At the r2SCAN meta-GGA level, ScZr2TcGe2 (Immm) shows a unit cell volume of 218.0 Å³ and a number of formula units Z of 2.
According to LAK, BGa2P3 (I-4m2, tetragonal) has a unit cell volume (12 atoms) of 212.5 Å³.
At the r2SCAN meta-GGA level, Li2MgNb4O8 (P2/m, monoclinic) shows a volume of the conventional unit cell (Z = 1) of 155.1 Å³ and a volume per atom of 10.34 Å³.
According to rVV10, C3GeSi3Sn (P3m1, trigonal) has a cell volume V (Z = 1) of 117.4 Å³.
At the r2SCAN meta-GGA level, copper bismuth oxide (C2/c, monoclinic) shows a unit cell volume (28 atoms) of 432.3 Å³.
At the r2SCAN meta-GGA level, MnO2Sr (Pna21, orthorhombic) shows a unit-cell volume (16 atoms) of 261.8 Å³ and a volume per atom of 16.36 Å³.
According to r2SCAN meta-GGA, La4GeCBi (Cmcm) has a unit-cell volume (28 atoms) of 856.0 Å³ and a volume per atom of 30.57 Å³.
At the PET-OMAD-S (machine-learned potential) level, L12 Pt3Zn (Pm-3m, cubic) shows a unit cell volume (Z = 1) of 58.07 Å³.
According to DFT (PBEsol), BIn2OZr4 (P-3m1, trigonal) has a cell volume (8 atoms) of 145.2 Å³.
At the SevenNet-l3i5 (machine-learned potential) level, Fe2Pd (P-6m2, hexagonal) shows a cell volume V of 81.12 Å³, a number of atoms in the cell of 6 and a volume per atom of 13.52 Å³.
According to DFT-LDA, BaCl4Sr (P4/mmm, tetragonal) has a unit cell volume of 170.2 Å³ and a number of formula units Z of 1.
At the PBE+D3(BJ) level, ReS3TeW (P3m1, trigonal) shows a unit cell volume (6 atoms) of 111.7 Å³.